Calculated properties

the Sc-Ni-Sn compound Sc8NiSn2 (space group C2/m, monoclinic) was studied in DFT-r2SCAN, where its density of states at the Fermi energy equals 0.87 per eV per atom. the Ca-Ga compound Ca3Ga2 (space group Immm, orthorhombic) was studied in DFT-r2SCAN, where its density of states at the Fermi energy equals 0.43 per eV per atom. Within DFT-r2SCAN, manganese rhodium phosphide (MnRhP2) (space group Pmc21, orthorhombic) is found to have a density of states at the Fermi energy of 0.38 per eV per atom. the Sr-Ca-Ga compound SrCa2Ga (space group Cmcm, orthorhombic) was studied in DFT-r2SCAN, where its density of states at the Fermi energy equals 0.34 per eV per atom. Within r2SCAN+rVV10, copper rhenium chloride (CuReCl6) (space group C2/m, monoclinic) is found to have a density of states at the Fermi energy of 0.22 per eV per atom. the Sc-Hf-Nb compound Sc14HfNb (space group Amm2, orthorhombic) was studied in DFT-r2SCAN, where its density of states at the Fermi energy equals 1.02 per eV per atom. Within DFT-r2SCAN, Mo2Sc4Ge3C3 (space group C2/c, monoclinic) is found to have a density of states at the Fermi energy of 0.25 per eV per atom. Within DFT-r2SCAN, scandium hafnium zirconium arsenide (ScHf2ZrAs4) (space group P2/m, monoclinic) is found to have a density of states at the Fermi energy of 0.42 per eV per atom.